We ran r2SCAN on Ca2Ag3Al (P63/mmc) and found that its width of hyperbolic range is 0.00 eV and its mean interband ε2 from 800 to 2500 nm is 50.
When orthorhombic LaPd3Ga (Imma) is calculated with r2SCAN, the width of hyperbolic range is 0.00 eV and the mean interband ε2 from 800 to 2500 nm is 37.
When tetragonal CaScPt (P4/nmm) is calculated with r2SCAN, the width of hyperbolic range is 0.00 eV and the mean interband ε2 from 800 to 2500 nm is 23.
We ran r2SCAN on AgPd6Se8 (R-3) and found that its width of hyperbolic range is 0.00 eV and its mean interband ε2 from 800 to 2500 nm is 29.